Br5Cu2In6O5 (Pmmn) by r²SCAN → contrast of the reflectance between polarisations at 555 nm 27 points